First-principles data

Task: estimate the r2SCAN result for V3Mn3Si2 (R32).
Answer: density of states at the Fermi level 0.65 per eV per atom

Q: What does r2SCAN+rVV10 give for Zn2TeSe (P3m1)?
A: The electron density-of-states effective mass is 0.14 m_e, the effective conduction band density of states (300 K) is 1.3e+18 cm⁻³, the energy of the next conduction band above the lowest one is 1.67 eV, the m_h* is 0.66 m_e, the m*_DOS,h is 1.2 m_e and the N_V (300 K) is 3.4e+19 cm⁻³.